Calculated properties

zinc blende MgSe by SOGGA11-X (remark: doubtful: it includes the strain energy of another functional's geometry) => ΔE relative to the NiAs-type structure -94.62 meV per atom